{"compound": "monoclinic Al5Ta24Se49", "space_group": "Pm, No. 6", "method": "r²SCAN+D4", "total magnetic moment per formula unit [μB]": 0.00}
{"compound": "orthorhombic BaFeO2(OH)", "space_group": "Ima2, No. 46", "method": "r²SCAN+rVV10", "total magnetic moment per formula unit [μB]": 0.00}
{"compound": "rhombohedral Li4PdH4", "space_group": "R-3m, No. 166", "method": "r2SCAN", "total magnetic moment per formula unit [μB]": 0.00}
{"compound": "orthorhombic Co2PtAl", "space_group": "Pmmm, No. 47", "method": "PBEsol", "remark": "another spin order may be lower", "total magnetic moment per formula unit [μB]": 2.37}
{"compound": "CoPtCu4", "space_group": "P-3m1", "method": "PBEsol", "remark": "another spin order may be lower", "total magnetic moment per formula unit [μB]": 1.49}
{"compound": "monoclinic MgPuF6", "space_group": "C2/m, No. 12", "method": "r²SCAN+U", "total magnetic moment per formula unit [μB]": 4.0}
{"compound": "tetragonal ScRuSn2", "space_group": "I4/mmm, No. 139", "method": "r2SCAN", "total magnetic moment per formula unit [μB]": 0.00}
{"compound": "monoclinic Cs6InSb3", "space_group": "P21/m, No. 11", "method": "PBE", "total magnetic moment per formula unit [μB]": 0.00}
{"compound": "trigonal AcCuTeO6", "space_group": "P312, No. 149", "method": "PBEsol", "remark": "other calculations of this phase find no net moment", "total magnetic moment per formula unit [μB]": 2.00}
{"compound": "rhombohedral Zr2AsPo2", "space_group": "R-3m, No. 166", "method": "r²SCAN+rVV10", "total magnetic moment per formula unit [μB]": 0.00}
{"compound": "orthorhombic IrCoNiAl3", "space_group": "Amm2, No. 38", "method": "PBEsol", "total magnetic moment per formula unit [μB]": 0.29}
{"compound": "monoclinic LaYCo4Cu4As4", "space_group": "Pm, No. 6", "method": "PBEsol", "remark": "another spin order may be lower", "total magnetic moment per formula unit [μB]": 1.81}
{"compound": "cubic LiRu2Si", "space_group": "Fm-3m, No. 225", "method": "r2SCAN", "total magnetic moment per formula unit [μB]": 0.00}
{"compound": "orthorhombic NbO2I", "space_group": "Pnma, No. 62", "method": "r²SCAN+rVV10", "total magnetic moment per formula unit [μB]": 0.00}
{"compound": "CoPt", "space_group": "Pm-3m", "method": "LDA", "remark": "another spin order may be lower", "total magnetic moment per formula unit [μB]": 2.07}
{"compound": "monoclinic Pt6Ni2Al", "space_group": "C2/m, No. 12", "method": "HSE06", "total magnetic moment per formula unit [μB]": 3.38}
{"compound": "trigonal Ga2CrTe4", "space_group": "P-3m1, No. 164", "method": "r²SCAN+rVV10", "remark": "the magnetic order is undecided", "total magnetic moment per formula unit [μB]": 3.74}
{"compound": "cubic LuScPt2", "space_group": "Fm-3m, No. 225", "method": "PBE", "total magnetic moment per formula unit [μB]": 0.00}
{"compound": "orthorhombic Sc3Bi2Se", "space_group": "Fddd, No. 70", "method": "r2SCAN", "total magnetic moment per formula unit [μB]": 0.00}
{"compound": "trigonal V3WAl2C2", "space_group": "P3m1, No. 156", "method": "r2SCAN", "total magnetic moment per formula unit [μB]": 0.00}
{"compound": "triclinic FrCe2Br8", "space_group": "P-1, No. 2", "method": "r²SCAN+U", "total magnetic moment per formula unit [μB]": 1.00}
{"compound": "monoclinic RbIF2", "space_group": "C2/m, No. 12", "method": "r²SCAN+rVV10", "total magnetic moment per formula unit [μB]": 0.00}
{"compound": "Zr3TiSn4O12", "space_group": "R3m", "method": "HSE06", "total magnetic moment per formula unit [μB]": 0.00}
{"compound": "cubic Cr3Si", "space_group": "Fm-3m, No. 225", "method": "vdW-DF2", "remark": "doubtful; another spin order may be lower", "total magnetic moment per formula unit [μB]": 1.76}
{"compound": "tetragonal Tb4MgAs4Te", "space_group": "I-4, No. 82", "method": "r2SCAN", "remark": "4f moments left out", "total magnetic moment per formula unit [μB]": 0.00}
{"compound": "Tb2Pd2Pb", "space_group": "P4/mbm", "method": "r2SCAN", "remark": "4f moments left out", "total magnetic moment per formula unit [μB]": 0.00}
{"compound": "orthorhombic LiTlHfTe3", "space_group": "Cmcm, No. 63", "method": "r2SCAN", "total magnetic moment per formula unit [μB]": 0.00}
{"compound": "tetragonal IrIn4I", "space_group": "P4/nbm, No. 125", "method": "r2SCAN", "total magnetic moment per formula unit [μB]": 0.00}
{"compound": "monoclinic NaAgSn2F10·2H2O", "space_group": "C2/m, No. 12", "method": "r2SCAN", "total magnetic moment per formula unit [μB]": 0.00}
{"compound": "tetragonal SmZn2Ge2", "space_group": "I4/mmm, No. 139", "method": "r2SCAN", "remark": "other calculations of this phase find no net moment", "total magnetic moment per formula unit [μB]": 6.05}
{"compound": "orthorhombic DyCrSe3", "space_group": "Pnma, No. 62", "method": "r²SCAN+rVV10", "remark": "4f moments left out; the magnetic order is undecided", "total magnetic moment per formula unit [μB]": 0.00}
{"compound": "rhombohedral Sc2FeBiO6", "space_group": "R3, No. 146", "method": "PBE", "remark": "other calculations of this phase find no net moment", "total magnetic moment per formula unit [μB]": 5.0}